Calculated properties

1. calcium carbonate [P-1], (001) surface plane, 12.5 Å thick layer: DFT-LDA surface electron affinity 1.5 eV
2. RuGe2 [I4/mcm]: DFT (PBEsol) C33 304.2 GPa, C44 79.79 GPa, Γ-point frequency of the computational cell's topmost phonon branch 289.9 cm-1, Poisson's ratio from the Hill-averaged bulk and shear moduli 0.294, polycrystalline longitudinal elastic wave velocity v_l 5.619 km s⁻¹, transverse acoustic velocity v_T in polycrystalline form 3.034 km s⁻¹
3. SrNi(PO4)2 [C2/m]: r²SCAN+U EFG V_zz (Sr) -8.84 ×10²¹ V/m², electric field gradient asymmetry η at the strontium nucleus 0.12, Sr quadrupolar coupling magnitude 65.2 MHz, highest-frequency Sr NQR line 10.9 MHz, EFG V_zz (Ni) 1.00 ×10²¹ V/m², electric field gradient asymmetry η at the nickel nucleus 0.81
4. HfCuAl5 [P4/mmm]: r2SCAN meta-GGA heat of formation -0.3 eV/atom
5. Mo4W5 [C2/m], -3% (001) biaxial strain: DFT (PBEsol) cell volume per atom 15 Å³ per atom
6. Mn2IrO4 [Cmmm]: r2SCAN meta-GGA heat of formation -1.4 eV/atom
7. Sc2Pd5Ga [Pbam]: r2SCAN meta-GGA cell volume per atom 16 Å³ per atom
8. Mn2GeO6 [C2/m]: HSE06 hybrid DFT max. atomic moment 2.67 μB, μ_0M 0.74 T
9. YWN3 [P2_1/m], N on the W site: r²SCAN with HSE06 band edges ε(1-/3+) − E_v 0.98 eV, E_c − ε(1-/3+) 1.40 eV
10. ZnSnWO6 [P-31c]: r2SCAN meta-GGA stiffness matrix element C11 325 GPa, stiffness matrix element C12 162 GPa, stiffness matrix element C13 144 GPa, stiffness matrix element C33 275 GPa, stiffness matrix element C44 106 GPa, stiffness matrix element C15 5.8 GPa
11. BaPd5Sb4 [C2/m]: r2SCAN meta-GGA shear modulus 16 GPa, Young's modulus E 45 GPa
12. Ba2Y2O5 [C2/m], N incorporated on the O sublattice, 4i site at (0.34, 0, 0.62), under the growth conditions most favorable for the defect: r²SCAN with HSE06 band edges E_form at the VBM (q = +1) 1.07 eV, E_form at the VBM (q = 0) 1.97 eV, E_form at the VBM (q = -1) 3.80 eV
13. CsNBr [P-3m1]: r²SCAN+rVV10 electron mass m* in the basal (ab) plane 6.1 mₑ, electron m* (∥ c) 20 mₑ
14. Cd3HgS3Se [Cm], (010) surface plane, 6.3 Å thick layer: DFT-LDA VBM depth below vacuum 6.0 eV
15. molybdenum trioxide [Pna2_1], T/K = 300: r2SCAN meta-GGA percentage ratio of third-order to harmonic forces under classical thermal sampling 14, percentage contribution of four-phonon processes to the scattering of heat-carrying phonons 10, percentage contribution of tunneling to thermal conductivity 11
16. Al4TiO8 [C2/m], (71-1) surface, ending in Al4TiO8 over Al4TiO8, from the bulk band edges: r2SCAN meta-GGA surface electron affinity 5.0 eV